Simulation summary

Rb$_{2}$VI$_{4}$Br$_{2}$ [No. 12] by r2SCAN+U+rVV10 → cell volume per atom 36.3 Å^3/atom
Ti$_{3}$RuS$_{6}$ (titanium ruthenium sulfide) [No. 148] by HSE06 hybrid DFT → theoretical band gap 0.00 eV